r²SCAN+rVV10 with HSE06 band edges gives a S antisite on the Al site (S_Al) in monoclinic ordered AgAlTe1.5S0.5 [C2, #5] (defect formation energy minimized over growth conditions) (remark: further charges may be stable) a formation energy (E_F = E_g/2) of 2.10 eV.

r2SCAN predicts that triclinic Lu4O12Zr3 [P1, #1] has a Pugh ratio (K/G) of 2.28, a longitudinal sound velocity v_L of 6.04 km/s, a transverse sound velocity of 3.18 km/s, a mean acoustic wave velocity of 3.56 km/s, a Debye temperature of 454 K and a κ_ph,min of 1.3 W/m·K.

r2SCAN gives monoclinic Ba3Ga4Pt2 [C2/m, #12] a calculated band gap E_g of 0.00 eV.

r2SCAN gives orthorhombic GeMg2Rh3 [Cmmm, #65] an average QTAIM atomic volume of Mg of 5.0 Å³, an average QTAIM atomic volume of Rh of 20.8 Å³ and an average QTAIM atomic volume of Ge of 12.9 Å³.

r2SCAN gives LaNi3P2 [C2/m] a Drude plasma energy ħΩ_p of 2.98 eV, a Fermi-surface rms average of v_F of 2.58 ×10⁵ m/s, a product of resistivity and mean free path of 16.1 ×10⁻¹⁶ Ω m², a lowest Drude plasma frequency of 2.48 eV, a largest principal plasma frequency of 3.67 eV and a ρ_0λ along the best axis of 11.5 ×10⁻¹⁶ Ω m².

r²SCAN+U gives orthorhombic CrHoO3 [Pnma, #62] (temperature: 600 K) a median free path of the heat carriers of 37 nm, a median group speed of heat-conducting phonon modes of 3.1 km/s and a median phonon lifetime (heat-carrying modes) of 11 ps.

r²SCAN+U gives HgMnTeO6 [P312] a T_C of 7.5 K, a mean-field ordering temperature of 10 K, a paramagnetic Curie temperature θ_p of 10 K, a magnon energy bandwidth of 2.9 meV, a magnon stiffness constant D of 7.3 meV Å² and an exchange stiffness constant A_ex of 0.08 pJ/m.

LDA gives rhombohedral CrW4 [R-3m, #166] a D(E) averaged from about 0.4 eV below to about 0.4 eV above E_F of 0.614 states/eV per atom.

r2SCAN gives monoclinic InRhSn3 [C2/m, #12] a perceptual lightness L* of 85, a color coordinate a* of -1, a b* value of 2 and a chroma C* of 2.

r2SCAN predicts that the Ti/AlGaN2 (000-1) interface has an interfacial energy of -2.35 J m⁻².

r²SCAN+rVV10 shifted to the HSE06 gap predicts that monoclinic NiS3SbTl [P21/m, #11] has a calculated absorption threshold measured from the band-gap energy of 0.07 eV, a direct absorption edge (α = 10 μm⁻¹) of 0.87 eV, a direct contribution to the absorption coefficient at 589 nm of 23 per μm and a η_max of an ideal 0.5 μm thick solar cell (direct transitions only) of 23.3 %.

MACE-MPA-0 (machine-learned potential) gives NaCrTiS4 [Cm] (at 10 GPa) a volume per atom of 16.8 A^3/atom.

PET-OMAD-S+D3(BJ) (machine-learned potential) gives a two-dimensional structure of monoclinic Bi3S2SbTe4 [Pm, #6] (2-layer) a cleaving energy of 0.72 J m⁻².

r2SCAN gives tetragonal CuFe2Pt [I4/mmm, #139] a 3d-projected electron count per Fe site in the occupied bands of 6.6, a DOS-weighted average of E − E_F over occupied Fe 3d states of -3.16 eV, a 5d-projected electron count per Pt site in the occupied bands of 9.1, a DOS-weighted average of E − E_F over occupied Pt 5d states of -4.05 eV, a 3d-projected electron count per Cu site in the occupied bands of 9.7 and a DOS-weighted average of E − E_F over occupied Cu 3d states of -3.38 eV.

r²SCAN+rVV10 gives monoclinic BaTe4U [C2/m, #12] a DOS-weighted average of E − E_F over occupied Te 5s states of -10.83 eV, a 5p-projected electron count per Te site in the occupied bands of 4.5 and a DOS-weighted average of E − E_F over occupied Te 5p states of -2.44 eV.

r2SCAN predicts that tetragonal Ge2HfY2 [P4/mbm, #127] has a net spin magnetisation including spin-orbit coupling of 0.21 μB per formula unit.

HSE06 gives monoclinic Cl6H2Rh [C2/c, #15] a calculated smallest direct gap of 1.25 eV.

r²SCAN with HSE06 band edges predicts that interstitial Ge (Ge_i) in kyanite-type Al2GeO5 [P-1, #2] (defect formation energy minimized over growth conditions) (remark: further charges may be stable) has a formation energy (charge +4, Fermi level at VBM) of -7.77 eV, a formation energy (charge +3, Fermi level at VBM) of -4.29 eV, a formation energy (charge +2, Fermi level at VBM) of -1.18 eV, a formation energy (charge +1, Fermi level at VBM) of 3.43 eV and a formation energy (charge 0, Fermi level at VBM) of 7.96 eV.

HSE06 gives tetragonal CaCuSr4 [P4/mmm, #123] (remark: without LO-TO splitting) a highest-frequency Γ mode without LO–TO splitting of 127 cm-1.

r2SCAN gives triclinic AcCuO6Os [P1, #1] an unsigned on-site spin magnetic moment (Cu, w/ SOC) of 0.56 μB and an unsigned on-site spin magnetic moment (Os, w/ SOC) of 0.32 μB.

r2SCAN predicts that orthorhombic AlH3O3 [P212121, #19] (temperature: 300 K) has a third-order force as a percentage of the second-order force for classical thermal displacements of 15.

r2SCAN gives hexagonal Hf5S6Ti [P-62m, #189] ((0001)-plane biaxial strain: +2%) a minimum optical phonon frequency ω_min at the Γ point (imaginary modes negative) of 119.2 cm-1.

r2SCAN predicts that trigonal Ba3N21Ti14 [P3, #143] has a calculated band gap E_g of 0.00 eV.

r2SCAN predicts that orthorhombic Ca2PdZn5 [Cmcm, #63] has a small-sphere absorption in water over the 400–700 nm range of 19 μm²/μm³ and a small-sphere absorption in water over the 700–1350 nm range of 3.3 μm²/μm³.

r²SCAN and r²SCAN+rVV10 predicts that orthorhombic BaCuLaSSe2 [Cmcm, #63] has a highest LO frequency of the IR-active modes of 306 cm-1.

r2SCAN predicts that cubic V3W [Pm-3n, #223] has a shear modulus of 13 GPa and a Young's modulus of elasticity of 38 GPa.

r²SCAN+rVV10 predicts that monoclinic C5H8N4O [P21/c, #14] has a heat of formation of -0.19 eV atom⁻¹.

r²SCAN+rVV10 predicts that amorphous Ga46In35Sn19 oxide (remark: a learned potential made the glass) has a mean Born charge of Ga of 2.98 e, a mean Born charge of In of 3.30 e, a mean Born charge of O of -2.06 e and a mean Born charge of Sn of 3.98 e.

HSE06 predicts that O-site F (F_O) in orthorhombic BaLu2O4 [Pnma, #62] (multiplicity 4, Wyckoff letter c, fractional position 0.39, 0.25, 0.52) has a (+/0) level relative to the valence band maximum of 4.69 eV and a (+/0) level's depth below the conduction band minimum of 0.03 eV.

r2SCAN gives monoclinic Bi4CaO9 [P2/c, #13] (remark: without LO-TO splitting) a highest-frequency Γ mode without LO–TO splitting of 624 cm-1.

HSE06 with spin–orbit coupling predicts that negative charge carriers (e⁻) in monoclinic Cu2HgSSe3Sn [Cm, #8] has a S (900 K, doping 1e+18 cm⁻³) of -188 μV/K, a S (900 K, doping 1e+19 cm⁻³) of -159 μV/K and a S (900 K, doping 1e+20 cm⁻³) of -85 μV/K.

r2SCAN predicts that tetragonal Al3CrTi4 [P4/mmm, #123] has a Drude plasma energy ħΩ_p of 2.98 eV, a Fermi-surface rms average of v_F of 2.95 ×10⁵ m/s, a product of resistivity and mean free path of 17.8 ×10⁻¹⁶ Ω m², a lowest Drude plasma frequency of 1.20 eV, a largest principal plasma frequency of 3.55 eV and a ρ_0λ along the best axis of 12.7 ×10⁻¹⁶ Ω m².